First-principles data

Sr3PoO6 in P21/c / r2SCAN meta-GGA / cell volume (20 atoms): 315.2 Å³
Li5In4 in P-3m1 / r2SCAN meta-GGA / unit cell volume: 172.4 Å³ / number of atoms in the cell: 9 / volume per atom: 19.16 Å³
Cd2Hg3Te5 in R3m / HISS / cell volume V (hexagonal axes): 1039 Å³ / number of formula units Z: 3
Mo2PdCu in P4mm / r2SCAN meta-GGA / unit cell volume (80 atoms): 1162 Å³ / volume per atom: 14.52 Å³
BAl4As4Sb in I-4m2 / MS-PBEl / unit cell volume: 451.2 Å³ / number of atoms in the cell: 20
PbSn5Te6 in C2/m / PBE0 / cell volume V: 781.4 Å³ / number of formula units Z: 2 / volume per atom: 32.56 Å³
SrPd in Pm-3m / r2SCAN+rVV10 / volume of the unit cell (2 atoms): 49.82 Å³ / volume per atom: 24.91 Å³
Ge-IV / rev-vdW-DF2 / unit-cell volume: 359.3 Å³ / number of atoms in the cell: 16